compound; space group; system; method; frequency below which phonons contribute 50% of κL [1/cm]; frequency below which phonons contribute 90% of κL [1/cm]
LiBaZr2F11; I4/m; at 300 K; r2SCAN; 47; 180
AgAu2O4; I41/a; at 600 K; r2SCAN; 51; 144
orthorhombic copper(II) tantalate; Pmmm; 600 K; r2SCAN; 75; 140
tetragonal Ag4HfTe4; I-42m; 300 K; r²SCAN+rVV10; 15; 39
rhombohedral SrNi2(AsO4)2; R-3; 300 K; r²SCAN+U; 102; 355
triclinic BaFe(SO4)2; P-1; 300 K; r²SCAN+U; 56; 163
NaCdPO4; Pnma; at 600 K; r2SCAN; 54; 203
LiLa2VO6; P-1; at 600 K; r2SCAN; 63; 372
pyrite-type CdS2; Pa-3; at 300 K; r2SCAN; 38; 109
CuAlGeS4; I-4; at 300 K; r2SCAN; 46; 78
trigonal zinc(II) sulfide (ZnS); P3m1; 600 K; r2SCAN; 54; 106
BiPO4; P21/m; at 600 K; r2SCAN; 52; 479
orthorhombic MnInCrS4; Imma; 600 K; r2SCAN; 42; 139
orthorhombic molybdenum digermanide; -; 600 K; r2SCAN; 99; 205
hexagonal Mn4SiO7; P63; 300 K; r²SCAN+U; 66; 219
rhombohedral MoTeS; R3m; 300 K; r²SCAN+rVV10; 69; 115